First-principles data

GeAsP (P1, #1) | r2SCAN+rVV10 | mean Bader charge (Ge) 0.35 e | mean Bader charge (As) -0.02 e | mean Bader charge (P) -0.33 e